Task: estimate the r²SCAN result for ZrMnPt6 [P4/mmm].
Answer: colour CIELAB (L*) 82, colour CIELAB (a*) 1, colour CIELAB (b*) -1 and colour CIELAB (C*) 2

Task: estimate the r²SCAN result for CuAg3 [C2/m, monoclinic].
Answer: colour CIELAB (L*) 93, colour CIELAB (a*) 1, colour CIELAB (b*) 15 and colour CIELAB (C*) 15